{"compound": "ThGeS", "space_group": "I4/mmm, #139", "method": "r²SCAN with the coupling to phonons", "electronic specific heat coefficient γ calculated with r2SCAN [mJ/(mol K²)]": 3.25}
{"compound": "Pr3In2Sn3", "space_group": "Cmcm, #63", "method": "r²SCAN with the coupling to phonons", "electronic specific heat coefficient γ calculated with r2SCAN [mJ/(mol K²)]": 7.12}
{"compound": "Hf3Ti2TaN6", "space_group": "Cm, #8", "method": "r²SCAN with the coupling to phonons", "electronic specific heat coefficient γ calculated with r2SCAN [mJ/(mol K²)]": 17.42}
{"compound": "Zr8O3N2", "space_group": "C2/m, #12", "method": "r²SCAN with the coupling to phonons", "electronic specific heat coefficient γ calculated with r2SCAN [mJ/(mol K²)]": 11.81}